According to r²SCAN, Y$_3$AgGa [Cmcm] has an energy above hull of 56 meV/atom, a cohesive energy of 4.02 eV/atom, a states at Fermi level of 0.63 per eV per atom, an unenhanced Sommerfeld coefficient of 7.40 mJ/(mol K²) and a density of 5.77 g/cm³.

At the r²SCAN level, Ca$_4$Ag$_3$Zn [Pmm2] shows an energy above hull of 6 meV/atom, a cohesive energy of 2.59 eV/atom, a states at Fermi level of 0.55 per eV per atom, an unenhanced Sommerfeld coefficient of 10.40 mJ/(mol K²) and a density of 4.28 g/cm³.

At the r²SCAN level, La$_4$Ir [Cmce] shows an energy above hull of 55 meV/atom, a cohesive energy of 4.94 eV/atom, a states at Fermi level of 0.99 per eV per atom, an unenhanced Sommerfeld coefficient of 11.65 mJ/(mol K²), a density of 6.89 g/cm³ and a formation energy with spin-orbit coupling of -0.359 eV/atom.

According to r²SCAN, Mn$_4$Fe$_3$Al [Immm] has an energy above hull of 42 meV/atom, a cohesive energy of 3.87 eV/atom, a states at Fermi level of 0.53 per eV per atom, an unenhanced Sommerfeld coefficient of 10.00 mJ/(mol K²) and a density of 6.75 g/cm³.

According to r²SCAN, Ti$_6$CuAl$_5$ [Cmmm] has an energy above hull of 12 meV/atom, a cohesive energy of 4.56 eV/atom, a states at Fermi level of 0.38 per eV per atom, an unenhanced Sommerfeld coefficient of 10.8 mJ/(mol K²) and a density of 4.22 g/cm³.

According to r²SCAN, Zr$_2$Mo$_3$Co [P6$_3$/mmc] has an energy above hull of 76 meV/atom, a cohesive energy of 5.59 eV/atom, a states at Fermi level of 0.81 per eV per atom, an unenhanced Sommerfeld coefficient of 11.46 mJ/(mol K²) and a density of 8.52 g/cm³.

At the r²SCAN level, Zr$_4$CuAl [P4/mcc] shows an energy above hull of 51 meV/atom, a cohesive energy of 5.26 eV/atom, a states at Fermi level of 1.26 per eV per atom, an unenhanced Sommerfeld coefficient of 17.82 mJ/(mol K²) and a density of 6.29 g/cm³.

According to r²SCAN, SrHf$_2$F$_{11}$ [Ibam] has an energy above hull of 94 meV/atom, a cohesive energy of 5.48 eV/atom, a states at Fermi level of 0.77 per eV per atom, an unenhanced Sommerfeld coefficient of 25.3 mJ/(mol K²), a density of 4.81 g/cm³ and a formation energy with spin-orbit coupling of -3.753 eV/atom.